DFT results

In8BeSr3I32 [P1, triclinic] by optB86b-vdW -> unit-cell volume (Z = 1) 1943 Å³
NbVZrSb [I4/mmm, tetragonal] by SevenNet-l3i5 (machine-learned potential) -> unit-cell volume (Z = 4) 306.4 Å³